Calculated properties

crystal, symmetry, system, theory, remark, result
tetragonal VTiO4(100) surface, I41md, 9.7 Å thick, r2SCAN+D3(BJ), -, E_vac − EF 5.58 eV
Ruddlesden–Popper TiLaNaO4(100) surface, -, "top layer TiLaNaO4, then TiLaNaO4, from the bulk band edges", r2SCAN, -, surface electron affinity χ 2.05 eV
LiI(110) (Fm-3m)/Ba2TiO4(10-1) (P21/c) junction, -, -, r2SCAN+rVV10, -, interfacial work of separation 1.00 J/m^2; shortest interfacial contact distance 1.83 angstrom; dipole-induced potential shift at the interface 1.54 eV
tetragonal Cu3AgMo2Ni2, P4mm, lattice fixed to that of Ti2Mo2AgCu3, r2SCAN, -, mean nearest-neighbor separation 2.614 angstrom; avg. 1NN shell distance (Ni site) 2.786 angstrom
orthorhombic UMnBa2Te5, Cmc21, -, r2SCAN+rVV10, -, site-resolved magnetic moment (Mn) 4.27 μB; site-resolved magnetic moment (U) 2.29 μB
orthorhombic Bi2MgSr2, Cmc21, electrons in the conduction band, r2SCAN+SOC, "The undoped crystal's own electrons and holes change the coefficient by 10 μV/K or more up to 10¹⁸ per cm³ at 600 K and up to 10¹⁹ at 900 K, and the second set's often at heavier doping and lower temperature too. Those values hang on the gap, and on giving electrons and holes the same relaxation time. r2SCAN usually makes a gap too narrow. HSE06 gives these bands a gap of 0.47 eV", peak relaxation-time-normalized power factor at 300 K 4.6 ×10¹⁰ W/(m K² s); peak relaxation-time-normalized power factor at 600 K 11 ×10¹⁰ W/(m K² s); peak relaxation-time-normalized power factor at 900 K 20 ×10¹⁰ W/(m K² s)
hexagonal CaOHCl, P63mc, Mn_Ca, r2SCAN with HSE06 band edges, -, emission bandwidth at 300 K for electron capture by a center of charge +1 0.78 eV
MgBeSn2As4, I-4, at 300 K, r2SCAN+rVV10, -, frequency below which phonons contribute 50% of κL in 100 nm grains 59 cm-1; frequency below which phonons contribute 90% of κL in 100 nm grains 127 cm-1